First-principles data

Crystal, Method, Computed logarithmic volume derivative of the minimum direct bandgap [eV], Bulk modulus [GPa]
layered perovskite Li2La2Ti3O10, DFT-r2SCAN, 0.77, 117